Calculated properties

Calculations on tetragonal Ba2SeH2 [I4/mmm, no. 139] with HSE yield a lowest optical phonon at the zone centre (negative if imaginary) of 70.90 cm⁻¹.

Calculations on tetragonal CaSc2Ni3 [P4/mmm, no. 123] with HSE12s yield a lowest optical phonon at the zone centre (negative if imaginary) of 67.98 cm⁻¹.

Calculations on NaLaVO4 [P4/nmm] with r²SCAN (remark: not the ground state) yield a lowest optical phonon at the zone centre (negative if imaginary) of 67.96 cm⁻¹.

With PBEsol+D3, we obtain for BaSi2 [P4332] (+1.5% uniaxial strain along [001]) a lowest optical phonon at the zone centre (negative if imaginary) of 56.29 cm⁻¹.

Calculations on cubic Li6PO5I [F-43m, no. 216] with GGA-PBEsol yield a lowest optical phonon at the zone centre (negative if imaginary) of 120.9 cm⁻¹, a mean electronic relative permittivity of 3.169, a long-wavelength refractive index (mean over directions) of 1.780 and a birefringence (extraordinary less ordinary index) of 0.000.

Calculations on orthorhombic Ru2CuAl6 [Immm, no. 71] with GGA-PBEsol yield a lowest optical phonon at the zone centre (negative if imaginary) of 57.15 cm⁻¹.

With GGA-PBEsol, we obtain for ZrAgInSn [Pmmm] a lowest optical phonon at the zone centre (negative if imaginary) of 90.82 cm⁻¹, an electron-phonon coupling constant λ of 0.328 and an electrons' mean free path at 300 K of 10.88 nm.

Calculations on rhombohedral NiCu2In4 [R-3m, no. 166] (lattice fixed to that of NiAu2In4) with SevenNet-0 (machine-learned potential) yield a lowest optical phonon at the zone centre (negative if imaginary) of 48.88 cm⁻¹.

With PET-MAD-S 1.6 (machine-learned potential), we obtain for AgCuTl2S4 [I-42m] (+3.6% biaxial strain in the (001) plane) a lowest optical phonon at the zone centre (negative if imaginary) of 47.57 cm⁻¹.

Calculations on orthorhombic Ca2CO4 [Pnma, no. 62] (lattice fixed to that of Ca2SiO4) with r²SCAN yield a lowest optical phonon at the zone centre (negative if imaginary) of 59.98 cm⁻¹, a mean electronic relative permittivity of 2.920 and a long-wavelength refractive index (mean over directions) of 1.709.

Calculations on cubic Ni2GeO4 [Fd-3m, no. 227] (pressure: 8 GPa) with rigid-ion Morse (force field) yield a lowest optical phonon at the zone centre (negative if imaginary) of 175.3 cm⁻¹.

With GGA-PBEsol, we obtain for monoclinic In3GaAs3Sb [Pm, no. 6] (lattice fixed to that of In3GaP3Sb) a lowest optical phonon at the zone centre (negative if imaginary) of 10.88 cm⁻¹.

With r²SCAN, we obtain for tetragonal Al5P2As3 [I-4m2, no. 119] ((110) plane strained biaxially by -1%) a lowest optical phonon at the zone centre (negative if imaginary) of 81.81 cm⁻¹, a mean electronic relative permittivity of 7.825 and a long-wavelength refractive index (mean over directions) of 2.797.

Calculations on BaSrCdAs2 [Cmc21] (on the lattice of BaSrMgAs2) with r²SCAN yield a lowest optical phonon at the zone centre (negative if imaginary) of 61.53 cm⁻¹.

With PET-OMat-S (machine-learned potential), we obtain for tetragonal ScAg2Si2 [I4/mmm, no. 139] a lowest optical phonon at the zone centre (negative if imaginary) of 84.65 cm⁻¹.

Calculations on rhombohedral MgZnO2 [R3m, no. 160] ((0001) plane strained biaxially by -1%) with GGA-PBEsol yield a lowest optical phonon at the zone centre (negative if imaginary) of 111.7 cm⁻¹, a mean lattice thermal conductivity at 300 K of 42.88 W/(m K), a lattice thermal conductivity across the c axis at 300 K of 48.56 W/(m K), a lattice thermal conductivity along the c axis at 300 K of 31.51 W/(m K) and a mean lattice thermal conductivity at 300 K with a single isotope of each element of 46.88 W/(m K).

With GGA-PBEsol, we obtain for D022 HfAl3 a lowest optical phonon at the zone centre (negative if imaginary) of 137.2 cm⁻¹.

With GGA-PBEsol, we obtain for tetragonal AgPN2 [I-42d, no. 122] a lowest optical phonon at the zone centre (negative if imaginary) of 95.07 cm⁻¹, a mean electronic relative permittivity of 6.154, a long-wavelength refractive index (mean over directions) of 2.481 and a birefringence (extraordinary less ordinary index) of -0.065.

With LDA, we obtain for rhombohedral Cu2SnBr6 [R-3, no. 148] a lowest optical phonon at the zone centre (negative if imaginary) of 32.33 cm⁻¹.

With GGA-PBEsol, we obtain for trigonal CsK2Br3 [P-3m1, no. 164] a lowest optical phonon at the zone centre (negative if imaginary) of 45.08 cm⁻¹, a mean electronic relative permittivity of 2.653, a long-wavelength refractive index (mean over directions) of 1.629 and a birefringence (extraordinary less ordinary index) of 0.007.

With MACE-MPA-0 (machine-learned potential), we obtain for tetragonal Cd4SSe2Te [P4/mmm, no. 123] a lowest optical phonon at the zone centre (negative if imaginary) of -54.84 cm⁻¹.

Calculations on tetragonal V4GaSi [P4/mmm, no. 123] with r²SCAN yield a lowest optical phonon at the zone centre (negative if imaginary) of 155.2 cm⁻¹.

With EAM (force field), we obtain for orthorhombic Au3Ag4 [Immm, no. 71] (ε = +3.6% along [010], all other strain components zero) a lowest optical phonon at the zone centre (negative if imaginary) of 27.25 cm⁻¹.

With HSE, we obtain for tetragonal Rh4NiAu [P4/mmm, no. 123] a lowest optical phonon at the zone centre (negative if imaginary) of 76.45 cm⁻¹.